1. chalcopyrite magnesium germanium phosphide, P = 6 GPa: PET-MAD-S 1.6 (machine-learned potential) V/N 21 A^3/atom
2. beta-zinc oxalate: hybrid DFT (HSE06) ε∞ 2.86, optical refractive index 1.69, optical birefringence 0.233, sub-gap reflectivity R 0.066, electronic polarizability αe 6.64 Å³ per formula unit
3. F6NaRb2Zn [Fm-3m]: DFT (r2SCAN) imaginary part of the dielectric constant due to interband transitions at 3 eV 0.73, imaginary part of the dielectric constant due to interband transitions at 5 eV 0.00
4. DyGaO3 [Pnma]: r2SCAN shifted to the HSE06 gap n(0) 1.98, ε∞ 3.91, 589 nm refractive index 2.00, long-wavelength birefringence 0.032, birefringence Δn at 589 nm 0.034, Vd 52
5. C22H22N4NiO4 [P-1]: r2SCAN+rVV10 hull distance 217 meV atom⁻¹, cohesive energy per atom 4.99 eV per atom, crystallographic density Dx 1.50 g/cm³
6. Pd3Se2 [R32]: DFT-PBEsol min. optical phonon freq. at Γ (imag. as negative) 121.3 cm⁻¹
7. orthorhombic strontium hafnate [Pnma], Ce replacing Sr (Ce_{Sr}): r2SCAN with HSE06 band edges (remark: further charges may be stable) zero-phonon transition energy for electron capture by the q = +2 defect 3.52 eV, reorganization energy for electron capture by the q = +2 defect 0.86 eV, average phonon energy for electron capture in charge state +2 58 meV, Huang–Rhys factor (lower bound) for electron capture in the +2 charge state 14.8, classical NMP barrier (e⁻ capture, initial charge state +2) 2.05 eV, PL peak position for radiative electron capture by the +2 charge state 2.66 eV
8. Ga2PtTe7V2 [P3m1]: r2SCAN+D4 calculated band gap 0.0 eV